ZnCdS₂ (P-4m2, tetragonal) by GGA-PBEsol -> unit-cell volume (4 atoms) 87.50 Å³, volume per atom 21.87 Å³